TM run on Ti2IrAl5 [C2/m] finished: unit cell volume = 242.4 Å³, number of atoms in the cell = 16
PET-OMAD-S (machine-learned potential) run on B1 lanthanum monotelluride finished: unit cell volume (8 atoms) = 260.9 Å³
PET-OMat-S+D3(BJ) (machine-learned potential) run on trigonal Hf1 S6 Zr2 [P-3m1] finished: unit cell volume = 165.1 Å³, number of atoms in the cell = 9, volume per atom = 18.35 Å³
vdW-DF2 run on almandine (Fe3Al2Si3O12) finished: unit cell volume (160 atoms) = 1642 Å³